DFT results

| crystal | symmetry | system | functional | result |
|---|---|---|---|---|
| Zr2Co2Ga | C2/c, no. 15 | - | DFT (r2SCAN) | quadrupole coupling size (Co) 22.6 MHz; highest NQR line (Co) 4.62 MHz; field gradient Vzz (Ga) -5.25 ×10²¹ V/m²; field gradient's asymmetry (Ga) 0.20; quadrupole coupling size (Ga) 21.7 MHz; highest NQR line (Ga) 10.9 MHz |
| Ta2Ru5As | Pbam, no. 55 | (100) face, 5.4 Å thick film | hybrid DFT (HSE06) | density of states within about 0.2 eV of the Fermi level 0.566 states/eV per atom |